DFT results

crystal, symmetry, theory, reflectance (450 nm) [%], reflectance (550 nm) [%], reflectance (633 nm) [%], reflectance (650 nm) [%]
hexagonal TiNbGeC, P-6m2, r2SCAN meta-GGA, 46, 45, 49, 50
monoclinic Pd3Cu2Au4, C2/m, r2SCAN meta-GGA, 51, 58, 62, 63